First-principles data

| Crystal | Symmetry | Method | Result |
|---|---|---|---|
| Cu$_{3}$Mo | #194 | r²SCAN+rVV10 | conventional cell volume (8 atoms) 99.91 Å³; volume per atom 12.49 Å³ |
| SnSiO$_{4}$ | #113 | MACE-MPA-0+D3(BJ) (machine-learned potential) | volume of the unit cell 120.0 Å³; number of formula units Z 2; volume per atom 9.998 Å³ |
| Al$_{3}$CuNi$_{4}$ | #123 | DFT-PBEsol | conventional cell volume (Z = 1) 91.78 Å³ |
| Sc$_{2}$O$_{3}$ | #167 | rigid-ion Morse (force field) | cell volume (hexagonal axes, 30 atoms) 352.3 Å³ |
| MoSi3 | Pbcm | DFT-r2SCAN | cell volume V 1179 Å³; number of formula units Z 20 |
| CoC$_{2}$N$_{2}$S$_{2}$ | #12 | rVV10 | unit cell volume (Z = 2) 214.1 Å³ |
| ZrTi3O8 | Pmmm | DFT-PBEsol | cell volume (12 atoms) 131.7 Å³; volume per atom 10.97 Å³ |
| PbSrK$_{2}$F$_{8}$ | #10 | DFT-r2SCAN | volume of the conventional unit cell (Z = 1) 195.8 Å³; volume per atom 16.32 Å³ |
| InHgTlTe$_{4}$ | #82 | r²SCAN+rVV10 | cell volume V (Z = 2) 495.6 Å³ |
| Na4IF3 | Pm-3m | DFT (LDA) | unit cell volume (Z = 1) 147.7 Å³ |
| Sn$_{8}$CdAu | #21 | MACE-MPA-0 (machine-learned potential) | conventional cell volume 542.9 Å³; number of formula units Z 2 |
| LuLi$_{3}$As$_{2}$ | #164 | DFT-r2SCAN | unit cell volume (6 atoms) 100.7 Å³; volume per atom 16.79 Å³ |
| Al$_{2}$FeO$_{4}$ spinel | - | vdW-DF3-opt2 | cell volume 543.2 Å³; number of atoms in the cell 56; volume per atom 9.700 Å³ |
| ZrSSe | #12 | PBE+D3(BJ) | cell volume V 278.7 Å³; number of formula units Z 4 |
| OsKF$_{6}$ | #166 | DFT (LDA) | unit cell volume (hexagonal axes) 322.9 Å³; number of formula units Z 3 |
| VI$_{2}$ | #164 | PBE+D3(BJ) | cell volume 92.04 Å³; number of atoms in the cell 3 |
| GaZn$_{2}$InSr | #44 | WC | volume of the conventional unit cell (Z = 2) 213.7 Å³ |
| Sr2TiMnO6 | P4/mmm | DFT-PBE | unit cell volume 118.4 Å³; number of atoms in the cell 10 |
| Ni$_{4}$Mn | #65 | DFT-r2SCAN | volume of the conventional unit cell 220.6 Å³; number of formula units Z 4 |
| In5Ga3Bi8 | C2/m | HSE12s | volume of the conventional unit cell (32 atoms) 920.2 Å³ |
| GaCuSiO4 | #9 | DFT-PBE | cell volume V 330.9 Å³; number of formula units Z 4 |
| Pb2(CO3)Cl2 | P4/mbm | r²SCAN+rVV10 | volume of the unit cell (Z = 4) 581.1 Å³ |
| K2NiF4-type Ca$_{2}$SiO$_{4}$ | #139 | PET-OMAD-S+D3(BJ) (machine-learned potential) | unit cell volume (14 atoms) 143.8 Å³; volume per atom 10.27 Å³ |
| InSbAl$_{2}$As$_{4}$ | #6 | DFT (LDA) | unit cell volume (8 atoms) 203.6 Å³; volume per atom 25.45 Å³ |